Compound	Symmetry	Functional	Result
Sc2NiGe2	P4/mbm	r2SCAN meta-GGA	E_above_hull 93 meV/atom; E_coh per atom 4.87 eV atom⁻¹; DOS at EF 0.45 per eV per atom; unrenormalised electronic heat capacity coefficient 5.35 mJ/(mol K²); calculated density 5.80 g/cm3
Ti2Rh3Ir3	Pmmm	r2SCAN meta-GGA	E_above_hull 1 meV/atom; E_coh per atom 6.61 eV atom⁻¹; DOS at EF 0.70 per eV per atom; unrenormalised electronic heat capacity coefficient 13.20 mJ/(mol K²); calculated density 14.44 g/cm3; formation energy with SOC -0.731 eV atom⁻¹